HfRu2Si [Fm-3m] / DFT (r2SCAN) / unit cell volume 232.2 Å³ / number of atoms in the cell 16
SrSi2 [P4332] / DFT (r2SCAN) / unit cell volume 280.3 Å³ / number of atoms in the cell 12